{"formula": "NaAgIrCl6", "sg": "P-31c", "xc": "r2SCAN", "unit cell volume [Å³]": 414.0, "number of formula units Z": 2, "volume per atom [Å³]": 23.00}
{"formula": "LiMgZr4N6", "sg": "Pmmm", "xc": "r2SCAN", "unit cell volume (12 atoms) [Å³]": 139.6}
{"formula": "Sr3Ag3In8", "sg": "Immm, No. 71", "xc": "r2SCAN", "unit cell volume (28 atoms) [Å³]": 723.8, "volume per atom [Å³]": 25.85}
{"formula": "Se3S", "sg": "P1, No. 1", "xc": "r2SCAN+D3(BJ)", "unit cell volume [Å³]": 113.1, "number of atoms in the cell": 4}
{"formula": "W2Au", "sg": "C2/m", "xc": "PET-OMat-S (machine-learned potential)", "unit cell volume (12 atoms) [Å³]": 201.2}
{"formula": "Sc3As2Te", "sg": "P63/mmc, No. 194", "xc": "r2SCAN", "unit cell volume [Å³]": 265.4, "number of atoms in the cell": 12, "volume per atom [Å³]": 22.12}
{"formula": "Hf2Cu2SnSiAs2", "sg": "P-4m2", "xc": "PBEsol", "unit cell volume [Å³]": 132.4, "number of formula units Z": 1}
{"formula": "PtSi2", "sg": "P4/mmm, No. 123", "xc": "r2SCAN", "unit cell volume [Å³]": 48.45, "number of formula units Z": 1, "volume per atom [Å³]": 16.15}